[DFT-PBEsol] tetragonal Ba₂In₂O₅ (barium indate) (I4̄2m): unit-cell volume (Z = 2) = 308.6 Å³
[DFT-PBE] B2 ScPt (Pm3̄m): unit cell volume (Z = 1) = 36.06 Å³, volume per atom = 18.03 Å³
[DFT (r2SCAN)] Ni2PdSb (Pmmn): cell volume V (Z = 2) = 110.5 Å³, volume per atom = 13.81 Å³
[DFT-PBE] monoclinic InP₂N₃ (Cm): unit cell volume (Z = 2) = 178.7 Å³
[MACE-MPA-0 (machine-learned potential)] rhombohedral LaLiO₂ (R3̄m): volume of the unit cell (hexagonal axes, 12 atoms) = 216.1 Å³, volume per atom = 18.01 Å³
[MACE-MPA-0 (machine-learned potential)] rhombohedral TlBO₃ (R3̄c): volume of the conventional unit cell (hexagonal axes, Z = 6) = 362.0 Å³
[DFT (r2SCAN)] monoclinic Ra₂ZrSi₂O₈ (C2/m): volume of the conventional unit cell = 438.1 Å³, number of formula units Z = 2
[DFT-PBEsol] wurtzite CdTe (P63mc): unit cell volume = 135.5 Å³, number of atoms in the cell = 4